Calculated properties

We ran r2SCAN+rVV10 on FrPdH (Cmcm) and found that its unit cell volume is 318.1 Å³ and its number of atoms in the cell is 12.

We ran AM05 on γ-Ge₃N₄ and found that its unit-cell volume is 555.5 Å³, its number of atoms in the cell is 56 and its volume per atom is 9.920 Å³.

When Mg3ZnV8O16 (C2) is calculated with r2SCAN+U, the cell volume V is 598.1 Å³ and the number of atoms in the cell is 56.

We ran r²SCAN on CsLiS (P4/nmm) and found that its conventional cell volume is 157.0 Å³ and its number of formula units Z is 2.